Simulation summary

At the r2SCAN meta-GGA level, Zn7Au4Y3 (C2/m) shows a CIELAB lightness L* of 82, a color coordinate a* of 4, a b* value of 5 and a metric chroma C*ab of 6.
According to DFT (PBEsol), Ti2CuRu (Fm-3m) has a DOS within ~0.2 eV of EF of 0.790 states/eV per atom, a Fermi velocity averaged over the Fermi surface of 3.216 10⁵ m/s, an isotropic shear modulus μ (Hill approximation) of 42.98 GPa, an isotropic Young's modulus in the Voigt–Reuss–Hill (VRH) scheme of 119.8 GPa, an elastic tensor component C11 of 208.3 GPa and an elastic tensor component C12 of 177.0 GPa.
At the r2SCAN+U level, neutral V_Ca in CrMnCa2O6 (P-1) (site 2i at 0.01 0.54 0.25, Ca-rich) shows a ΔM_net of -2 μB.
According to r2SCAN meta-GGA, AlZn9Ag2 (P4/mmm) has an interband imaginary permittivity ε″ at 3 eV of 9.1 and an interband imaginary permittivity ε″ at 5 eV of 2.1.
At the r2SCAN meta-GGA level, ScNi6Si4 (P-6m2) shows a stiffness coefficient c11 of 287 GPa, a stiffness coefficient c12 of 155 GPa, a stiffness coefficient c13 of 137 GPa, a stiffness coefficient c33 of 300 GPa and a stiffness coefficient c44 of 91.2 GPa.
At the r2SCAN and r2SCAN+rVV10 level, BiAsF8 (P21/m) (remark: has imaginary modes) shows a high-frequency dielectric constant of 2.45, an optical refractive index of 1.57, a birefringence of 0.072, a reflectivity below the band gap of 0.049, an electronic polarisability of 10.6 Å³ per formula unit and a frequency of the highest polar LO mode of 774 cm^-1.
According to r2SCAN meta-GGA, Pa (Fm-3m) has a D(EF) with spin-orbit interaction of 1.54 per eV per atom.
According to r2SCAN meta-GGA, ZnIr4Ca2Si3 (P-4m2) has a minimum iridium–silicon bond distance d_min of 2.37 Å, a minimum iridium–zinc bond distance d_min of 2.46 Å and a minimum calcium–iridium bond distance d_min of 3.12 Å.